compound, space group, system, functional, density of states within about 0.2 eV of the Fermi level [states/eV per atom], mean Fermi velocity [10⁵ m/s]
Hf2BSe, "R3m, #160", lattice parameters set to Hf2CSe values, AM05, 0.419, 4.428